DFT results

GaMoO4 (I41md), at 600 K
functional: r²SCAN+U
phonon frequency below which 50% of the heat is carried for a grain size of 100 nm: 105 1/cm
phonon frequency below which 90% of the heat is carried for a grain size of 100 nm: 289 1/cm